DFT results

Calculations on CrInTe2 (space group P-3m1, no. 164) with r2SCAN+rVV10 yield a unit cell volume of 110.0 Å³ and a number of atoms in the cell of 4.

With hybrid DFT (HSE06), we obtain for Ti3Ta (space group Cmcm) a unit cell volume (16 atoms) of 278.4 Å³ and a volume per atom of 17.40 Å³.

Calculations on ordered Ca4Sn0.5Ge0.5P (space group I4/mmm, no. 139) with AM05 yield a unit cell volume of 699.2 Å³ and a number of atoms in the cell of 24.

Calculations on MoNa3O3F3 (space group R3, no. 146) with DFT (r2SCAN) yield a unit cell volume (hexagonal axes) of 393.6 Å³ and a number of formula units Z of 3.

With r2SCAN+rVV10, we obtain for Rb4Sn3Br12 (space group R-3) a unit cell volume (hexagonal axes) of 2049 Å³ and a number of atoms in the cell of 57.

With DFT (r2SCAN), we obtain for PbHgF4 (space group P4/mmm) a unit cell volume (Z = 1) of 93.72 Å³.

With HSE06+D3, we obtain for rhombohedral lanthanum tungsten nitride a unit cell volume (hexagonal axes) of 373.2 Å³ and a number of formula units Z of 6.

With DFT-LDA, we obtain for MgAuB4 (space group P6/mmm) a unit cell volume of 57.38 Å³ and a number of formula units Z of 1.

Calculations on ReLi3O4 (space group I-42m, no. 121) with SCAN yield a unit cell volume of 173.6 Å³, a number of formula units Z of 2 and a volume per atom of 10.85 Å³.

With hybrid DFT (HSE06), we obtain for Ga2Ca3O6 (space group P21, no. 4) a unit cell volume (Z = 2) of 337.5 Å³ and a volume per atom of 15.34 Å³.

With HSEsol, we obtain for Be8Mg3PbTe12 (space group P1, no. 1) a unit cell volume (24 atoms) of 617.5 Å³.

With r2SCAN+D3(BJ), we obtain for B1 zinc(II) oxide a unit cell volume (Z = 4) of 76.88 Å³.